Task: estimate the r2SCAN+U result for Ag1 Co1 F4 [C2/m, no. 12].
Answer: mean field temperature 233 K, Curie Weiss temperature -241 K, magnon bandwidth 31 meV and fastest magnon speed 17 km/s

Task: estimate the r2SCAN+rVV10 result for C6H4CoN4O2 [P212121, no. 19].
Answer: mean field temperature 56 K, Curie Weiss temperature 56 K and magnon bandwidth 19 meV

Task: estimate the DFT-r2SCAN result for Sc6 Si1 Sn2 [P-62m, no. 189].
Answer: mean field temperature 1030 K, Curie Weiss temperature 1020 K and magnon bandwidth 910 meV

Task: estimate the r2SCAN+U result for F1 H1 O1 V1 [P212121, no. 19].
Answer: mean field temperature 173 K and Curie Weiss temperature -136 K

Task: estimate the DFT-r2SCAN result for Co1 Ru2 Sc3 Sn3 [P-62m, no. 189].
Answer: mean field temperature 305 K, Curie Weiss temperature 305 K and magnon bandwidth 280 meV